Simulation summary

Task: estimate the r2SCAN meta-GGA result for CeAu2Ge2 in C2/m.
Answer: net moment per formula unit 0.00 μB

Q: What does r2SCAN+rVV10 give for CaPt2P2 in I4/mmm?
A: The total spin moment is 0.00 μB per formula unit.